DFT results

CeCo3Si2 in P6/mmm was studied in DFT (PBE), where its net magnetization equals 0.00 μB per atom.